According to PBEsol, Au3Pd4Mn [I4/mmm] has a ρ(300 K) of 4.1 μΩ-cm.
At the r2SCAN+rVV10 level, Pb2Cs3Br9 [P-3m1] shows an interband contribution to ε2 at 0.5 eV of 14, an interband contribution to ε2 at 0.75 eV of 4.9, an interband contribution to ε2 at 1 eV of 2.1, an interband contribution to ε2 at 1.25 eV of 1.1, an interband contribution to ε2 at 1.5 eV of 3.0 and an interband contribution to ε2 at 2 eV of 1.2.
According to r²SCAN, MgCa2 [Cmcm] has a saturation magnetisation μ_0M_s of 0.017 T and a P(EF) of 14 %.
At the r²SCAN level, La2Pt6Al [P-3m1] shows an elastic constant C11 of 247 GPa, an elastic constant C12 of 112 GPa, an elastic constant C13 of 112 GPa, an elastic constant C33 of 207 GPa, an elastic constant C44 of 32.6 GPa and an elastic constant C14 of 11.6 GPa.